Crystal	Space group	Functional	Formation energy per atom [eV/atom]
monoclinic C$_6$H$_4$BClF$_3$PO$_2$	C2/c, No. 15	r2SCAN+D3(BJ)-ATM	-0.8
orthorhombic palladium telluride (Pd$_4$Te)	Fdd2, No. 43	PET-OMAD-S (machine-learned potential)	-0.2
D022 NbAl$_3$	I4/mmm, No. 139	DFT (PBEsol)	-0.4
triclinic Ag-Zn-Ga compound AgZn$_2$Ga$_4$	P1, No. 1	r2SCAN meta-GGA	0.1